{"compound": "Ta2RuNi", "space_group": "P4/mmm", "method": "DFT-LDA", "unit cell volume [Å³]": 57.53, "number of atoms in the cell": 4}
{"compound": "aluminum oxychloride", "space_group": "No. 59", "method": "GGA-PBE", "unit cell volume [Å³]": 103.4, "number of formula units Z": 2}
{"compound": "SnAuIn", "space_group": "No. 216", "method": "r²SCAN", "volume of the conventional unit cell (Z = 4) [Å³]": 292.0}
{"compound": "SnAl2GeP4", "space_group": "Fmm2", "method": "r²SCAN", "unit cell volume [Å³]": 680.6, "number of formula units Z": 4}
{"compound": "YBa₃", "space_group": "No. 65", "method": "PET-OMat-S (machine-learned potential)", "volume of the unit cell (Z = 2) [Å³]": 416.6}
{"compound": "In₂MnCoO₆", "space_group": "No. 146", "method": "r²SCAN+U", "cell volume (hexagonal axes) [Å³]": 332.1, "number of formula units Z": 3}
{"compound": "PbSnCs₂Se₆", "space_group": "No. 1", "method": "r²SCAN", "cell volume (Z = 1) [Å³]": 367.7}
{"compound": "IrRhCo2", "space_group": "Cm", "method": "GGA-PBEsol", "unit cell volume (Z = 2) [Å³]": 97.23}
{"compound": "Pt₂BaAs₂", "space_group": "No. 123", "method": "r²SCAN", "volume of the unit cell [Å³]": 110.2, "number of formula units Z": 1}
{"compound": "cubic rubidium lead bromide", "method": "SevenNet-0 (machine-learned potential)", "volume of the conventional unit cell (5 atoms) [Å³]": 214.0, "volume per atom [Å³]": 42.80}
{"compound": "PtGe2", "space_group": "Fm-3m", "method": "HSE", "unit-cell volume [Å³]": 216.5, "number of atoms in the cell": 12}
{"compound": "Ga₂Zn₂Ba₂Sr", "space_group": "No. 166", "method": "r²SCAN", "unit-cell volume (hexagonal axes) [Å³]": 713.6, "number of atoms in the cell": 21, "volume per atom [Å³]": 33.98}